According to DFT (r2SCAN), BeB4S7 in C2 has a unit cell volume of 337.4 Å³ and a number of formula units Z of 2.
At the hybrid DFT (HSE06) level, Rb2VCl3F in Immm (remark: not the ground state) shows a unit cell volume (Z = 2) of 360.0 Å³.